{"compound": "Na3Ag2SbO6", "space_group": "No. 12", "method": "HSE06", "theoretical energy band gap [eV]": 2.0}
{"compound": "Mo3Zr/a-ZrO2 interface", "method": "r2SCAN", "remark": "a learned potential made the glass", "vacuum work function of the electrode cleaved from the insulator [eV]": 3.729, "unrelaxed W_sep [J/m^2]": 3.336}
{"compound": "La3Ga5Al6", "space_group": "No. 59", "method": "r2SCAN", "formation energy [eV/atom]": -0.5}
{"compound": "Ac2AgUS6", "space_group": "No. 146", "method": "r²SCAN+rVV10", "shortest Ag–S bond length [Å]": 2.60, "shortest U–S bond length [Å]": 2.60, "shortest Ac–S bond length [Å]": 2.95}
{"compound": "Ti4CN3", "space_group": "No. 166", "method": "r2SCAN", "density of electronic states at εF [per eV per atom]": 0.35}
{"compound": "Na3AgS2", "space_group": "No. 72", "system": "electrons in the conduction band", "method": "r²SCAN+SOC", "(PF/τ)_max (300 K) [×10¹⁰ W/(m K² s)]": 2.7, "(PF/τ)_max (600 K) [×10¹⁰ W/(m K² s)]": 7.3, "(PF/τ)_max (900 K) [×10¹⁰ W/(m K² s)]": 13}
{"compound": "MgScTiS4", "space_group": "No. 74", "method": "r2SCAN", "Sc NQCC (absolute value) [MHz]": 2.53, "highest nuclear quadrupole resonance frequency of scandium [MHz]": 0.536, "main component Vzz of the EFG tensor at Ti [×10²¹ V/m²]": -6.07, "ηQ(Ti)": 0.00, "Ti NQCC (absolute value) [MHz]": 36.3, "highest nuclear quadrupole resonance frequency of titanium [MHz]": 7.77}
{"compound": "BaAuGa", "space_group": "No. 194", "method": "r2SCAN", "average Bader charge of Ba [e]": 1.28, "average Bader charge of Au [e]": -1.14, "average Bader charge of Ga [e]": -0.13}